DFT results

YLi5F8 in I-4m2 by r²SCAN+SOC (remark: doubtful) -> harmonic mean of the directional hole effective masses 3.890 m0
K2AuCoO4 in Amm2, No. 38 by PBEsol (remark: doubtful: the gap is so narrow that the bands may be inverted) -> harmonic mean of the directional hole effective masses 3.620 m0
BaHSeI in P6_3mc, No. 186 by PBEsol+D3(BJ) -> harmonic mean of the directional hole effective masses 1.825 m0
C18H12N4 in P-1, No. 2, at 2 GPa by SCC-DFTB+LJ (tight binding) (remark: doubtful) -> harmonic mean of the directional hole effective masses 1.940 m0